First-principles data

1. NbMnGe in P-62m: r²SCAN with spin–orbit coupling orbital moments (spins along c, Nb) -0.003 μB
2. Sr2Mn2CuAs2O2 in I-4m2: r²SCAN with spin–orbit coupling orbital moments (spins along a, As) 0.003 μB
3. Sc5CoPd4 in P4/mmm: r²SCAN with spin–orbit coupling orbital moments (spins along c, Co) 0.044 μB, orbital moments (spins along a, Co) 0.047 μB
4. Rh2CoSb in I4/mmm: r²SCAN with spin–orbit coupling orbital moments (spins along c, Co) 0.096 μB, orbital moments (spins along a, Rh) -0.001 μB, orbital moments (spins along a, Co) 0.070 μB
5. Co6NiRh in Amm2: r²SCAN with spin–orbit coupling orbital moments (spins along a, Ni) 0.040 μB, orbital moments (spins along c, Ni) 0.046 μB
6. Ta3FeRu4 in Pmmm: r²SCAN with spin–orbit coupling orbital moments (spins along a, Fe) 0.066 μB
7. Ti4V2Ga3 in C2/m: r²SCAN with spin–orbit coupling orbital moments (spins along b, V) -0.020 μB
8. TiVFeRu in P4mm: r²SCAN with spin–orbit coupling orbital moments (spins along c, V) -0.009 μB, orbital moments (spins along a, V) -0.013 μB
9. LaMg2Co in Cmcm: r²SCAN with spin–orbit coupling orbital moments (spins along a, Co) 0.071 μB
10. Ti2CrIr2AuAl2 in P-4m2: r²SCAN with spin–orbit coupling orbital moments (spins along c, Ti) -0.007 μB, orbital moments (spins along c, Au) 0.009 μB, orbital moments (spins along a, Ti) -0.003 μB
11. MnPd2Au in Fm-3m: r²SCAN with spin–orbit coupling orbital moments (spins along c, Au) 0.025 μB
12. Fe4NiIr7 in P-3m1: r²SCAN with spin–orbit coupling orbital moments (spins along c, Ni) 0.062 μB
13. MnCoCuGa in F-43m: r²SCAN with spin–orbit coupling orbital moments (spins along a, Mn) 0.008 μB, orbital moments (spins along a, Co) 0.054 μB, orbital moments (spins along a, Cu) 0.007 μB
14. ZrCrB4 in Cmmm: r²SCAN with spin–orbit coupling orbital moments (spins along c, Cr) 0.000 μB
15. Co2Ga3 in P-3m1: r²SCAN with spin–orbit coupling orbital moments (spins along c, Co) 0.042 μB, orbital moments (spins along a, Co) 0.045 μB
16. V6AuGe in Pm-3: r²SCAN with spin–orbit coupling orbital moments (spins along [111], V) -0.012 μB, orbital moments (spins along [2 −1 −1], V) -0.016 μB
17. YFe2Al in Pmma: r²SCAN with spin–orbit coupling orbital moments (spins along c, Y) -0.002 μB
18. YMnCoGe2 in I-4m2: r²SCAN with spin–orbit coupling orbital moments (spins along c, Co) 0.063 μB
19. chromium(II) iodide in C2/m: r²SCAN with spin–orbit coupling orbital moments (spins along [1 0 −1], Cr) 0.029 μB
20. VCo2Pt2 in Cmcm: r²SCAN with spin–orbit coupling orbital moments (spins along c, V) 0.000 μB, orbital moments (spins along a, V) 0.011 μB
21. CaCoPdSi2 in I-4m2: r²SCAN with spin–orbit coupling orbital moments (spins along [1 −1 0], Co) 0.049 μB
22. KCuMnCl6 in C2: r²SCAN with spin–orbit coupling orbital moments (spins along [1 0 −0.09], Cu) 0.063 μB, orbital moments (spins along [1 0 −0.09], Mn) -0.007 μB, orbital moments (spins along b, Cu) 0.025 μB, orbital moments (spins along b, Mn) 0.002 μB
23. MnFeIr2 in P4/mmm: r²SCAN with spin–orbit coupling orbital moments (spins along c, Mn) 0.047 μB, orbital moments (spins along c, Fe) 0.080 μB, orbital moments (spins along a, Mn) 0.065 μB
24. V2CoRh9 in P4/mmm: r²SCAN with spin–orbit coupling orbital moments (spins along a, Co) 0.095 μB